Simulation summary

C2CuN2Se2 (C2/m, #12), at 2 GPa by HSE03 -> computed band gap 0.00 eV
Hf3Fe8Ge (R3m, #160) by r²SCAN -> sizes of spin moments (with spin-orbit coupling, Hf) 0.54 μB, sizes of spin moments (with spin-orbit coupling, Fe) 2.46 μB, net spin moment (with spin-orbit coupling) 15.97 μB per formula unit
CuMg2InSe4 (Cm, #8) by r²SCAN+rVV10 -> gap slope with pressure 53.6 meV/GPa, computed gap slope with log volume -2.96 eV, computed least direct gap slope with log volume -2.96 eV, hydrostatic bulk modulus 55.3 GPa
Ca2AtBr3 (R-3m) by r²SCAN+rVV10 -> mean Bader charge (Ca) 1.54 e, mean Bader charge (At) -0.70 e, mean Bader charge (Br) -0.79 e
Al4BiAsSb2 (R3m, #160) by HSE -> volume 28.3 Å³ per atom
K2Cu2NpTe4 (C2/m) by r²SCAN+rVV10 -> mean electron mass 3.10 electron masses
bismuth antimonide (BiSb) (Pnma, #62) by r²SCAN+D4 -> shear modulus 13 GPa, Young's modulus 33 GPa
C4H6Ag2F6O7S2 (P-1, #2) by r²SCAN+rVV10 -> electrons per atom (filled shells, Ag 4d) 9.9, band centre from the valence band top (filled shells, Ag 4d) -1.35 eV, electrons per atom (filled shells, H 1s) 0.6, band centre from the valence band top (filled shells, H 1s) -5.10 eV, electrons per atom (filled shells, C 2p) 2.3, band centre from the valence band top (filled shells, C 2p) -5.91 eV